CuIr$_{2}$ (No. 164); DFT (PBEsol); unit cell volume 40.01 Å³; number of formula units Z 1; volume per atom 13.34 Å³